NaNi₃O₆ (space group Cm, no. 8) by r²SCAN+U+rVV10 -> mass density 4.35 g/cc, formation energy with respect to competing phases 43 meV/atom
BaLa₂WO₇ (space group P2₁/c, no. 14) by r²SCAN -> formation energy from the elements -3.3 eV atom⁻¹
C2/m TiO(001) on R-3m RbLaO2(0001) by r²SCAN+rVV10 -> shortest interfacial contact distance 2.87 Å, interface dipole potential 2.30 eV
BiHgO2Cl (space group Pnma) by r²SCAN+rVV10 -> mass density 7.71 g/cc, formation energy with respect to competing phases 57 meV/atom, cohesive energy of the solid 3.08 eV atom⁻¹
film of TiAlN₂(110) [P4/mmm] [rock salt (100)] on Li₃PO₄(101) [Pnma], lattice match 2 by r²SCAN+rVV10 (remark: this method failed a lab check: work of separation) -> W_sep 0.921 J/m²
Cu₂ZnSnTeSe₃ (space group Cm, no. 8) by r²SCAN + spin-orbit coupling (remark: The undoped crystal's own electrons and holes change the coefficient by 10 μV/K or more up to 10¹⁹ per cm³ at 300 K, up to 10²⁰ at 600 K and up to 10²⁰ at 900 K, and the second set's often at heavier doping and lower temperature too. Those values, of which some even have their sign reversed, hang on the overlap, and on giving electrons and holes the same relaxation time. r2SCAN can close a real gap. HSE06 gives these bands a gap of 0.48 eV) -> undoped Seebeck coefficient at 300 K -32 μV K⁻¹, undoped Seebeck coefficient at 600 K -44 μV K⁻¹, undoped Seebeck coefficient at 900 K -39 μV K⁻¹
LiAgZrSe₃ (space group P2₁/m, no. 11) by r²SCAN -> E above hull 49 meV/atom, cohesive energy of the solid 4.10 eV atom⁻¹, mass density 5.32 g/cc
MgCdGe₂P₄ (space group I4̄, no. 82) by PBEsol, with HSE06's band energies -> ρ_acoustic/ρ_total for holes, to the nearest 5% 10 %, momentum relaxation time τm for holes 81 fs, c-axis hole mobility (tetragonal, trigonal or hexagonal crystal) 400 cm²/(V s), hole mobility along the highest-mobility axis (full matrix elements) 400 cm²/(V s), abs(S) at nh = 10¹⁸ cm⁻³ (same model) 360 μV K⁻¹, hole DOS effective mass from the HSE06 band structure 0.46 m_e
MgHg2CdTe4 (space group I-42m) by r²SCAN + spin-orbit coupling (remark: The undoped crystal's own electrons and holes change the coefficient by 10 μV/K or more up to 10¹⁸ per cm³ at 600 K and up to 10¹⁹ at 900 K, and the second set's often at heavier doping and lower temperature too. Those values, of which some even have their sign reversed, hang on the gap, and on giving electrons and holes the same relaxation time. r2SCAN usually makes a gap too narrow. HSE06 gives these bands a gap of 0.85 eV) -> intrinsic thermopower at 300 K with a scattering rate proportional to the density of states -836 μV K⁻¹, intrinsic thermopower at 600 K with a scattering rate proportional to the density of states -408 μV K⁻¹, intrinsic thermopower at 900 K with a scattering rate proportional to the density of states -267 μV K⁻¹
Y₁₀Sn₃Te₃ (space group P6̄2m, no. 189) by r²SCAN -> electronic density of states N(EF) with SO coupling 0.54 per eV per atom
VCo₂Sn (space group Fm3̄m, no. 225) by PET-OMat-S (machine-learned potential) -> GH 59.50 GPa, isotropic Young's modulus in the Voigt–Reuss–Hill (VRH) scheme 159.9 GPa, C11 213.3 GPa, C12 149.7 GPa, C44 90.36 GPa, polycrystalline Poisson's ratio ν (Hill average) 0.344
Ba₄As₂Se (space group Fd3̄m, no. 227) by r²SCAN+rVV10 -> 5p-projected electron count per Ba site in the occupied bands 6.0, occupied Ba 5p band center relative to the valence band maximum -12.77 eV, 4s-projected electron count per As site in the occupied bands 1.8, occupied As 4s band center relative to the valence band maximum -8.28 eV, 4p-projected electron count per As site in the occupied bands 5.0, occupied As 4p band center relative to the valence band maximum -0.33 eV
Rb₂AgRhF₆ (space group Fm3̄m, no. 225) by PET-MAD-S 1.6 (machine-learned potential) -> cell volume per atom 16 Å³/atom
RbBe₄As₃ (space group P4/mmm, no. 123) by WC -> computed band-gap energy 0.4 eV
W2MnPtNi2 (space group P4mm), +0.8% biaxial strain in the (100) plane by PET-OMat-S (machine-learned potential) -> cell volume per atom 14 Å³/atom
CrAl (space group Fd3̄m, no. 227) by rMS-RPBEl -> largest atomic spin magnetic moment 2.666 μ_B
B-type yttria, N-on-O substitution (N(O)), site 2a at 0 0 0 by r²SCAN with HSE06 band edges (remark: further charges may be stable) -> transition level ε(+3/0) measured from the VBM 1.33 eV, transition level ε(+3/0) measured down from the CBM 4.27 eV, acceptor ionization energy (0/−1) 2.06 eV, transition level ε(0/−1) measured down from the CBM 3.54 eV
LaRh₂Zn₅ (space group Immm, no. 71), Ag-on-Zn substitution (Ag(Zn)) (9-fold site), 1 in 20 by WC -> density of states N(E) averaged over approximately EF ± 0.4 eV 0.460 states/eV per atom
stannite-type silver zinc tin sulfide by r²SCAN -> temperature coefficient of the band gap at 300 K -0.03 meV/K, ΔEg(ZPR) -72 meV, total bandgap shift (zero-point + thermal) at 300 K -51 meV, Eg(300 K) − Eg(0 K) 21 meV, average high-frequency dielectric constant ε∞ 6.90
Sr₄HfZrO₈ (space group Cmmm, no. 65) by r²SCAN -> total magnetic moment per atom 0.0 μ_B/atom
LaNiCuSi2 (space group P4/nmm), (112) surface, ending in Ni over Si by r²SCAN -> surface energy γ 1.4 J/m²
GaScGe₂O₇ (space group C2, no. 5) by r²SCAN -> computed minimum direct energy gap 4.234 eV
Mg3Pd12Te (space group P4/mmm) by r²SCAN -> formation energy from the elements -0.4 eV atom⁻¹
black phosphorus (P) by r²SCAN+rVV10 -> reflectivity at 450 nm 38 %, reflectivity at 550 nm 35 %, reflectivity at 633 nm 36 %, reflectivity at 650 nm 36 %